| crystal | space group | functional | remark | result |
|---|---|---|---|---|
| BaInAl2Ge | Imm2 | HSE06 | - | cell volume 248.9 Å³; number of atoms in the cell 10 |
| Hf2Sb | P4/nmm | PBE | - | unit-cell volume 133.0 Å³; number of formula units Z 2; volume per atom 22.16 Å³ |
| Ba3P4 | Fdd2 | r2SCAN+rVV10 | - | unit cell volume 1669 Å³; number of atoms in the cell 56 |
| Hg2PbSe2Te | Immm | PBEsol | - | unit-cell volume 315.7 Å³; number of formula units Z 2 |
| Zr2CrN3 | Immm | PBEsol | - | conventional cell volume 130.2 Å³; number of formula units Z 2; volume per atom 10.85 Å³ |
| Al3B2P4Sb | R3m | r2SCAN | - | cell volume V (hexagonal axes) 548.7 Å³; number of atoms in the cell 30; volume per atom 18.29 Å³ |
| SrNiIrSb2 | P4/nmm | r2SCAN | - | volume of the unit cell (10 atoms) 216.8 Å³ |
| cubic KBH4 | F-43m | PBE | doubtful | unit-cell volume (Z = 4) 295.4 Å³; volume per atom 12.31 Å³ |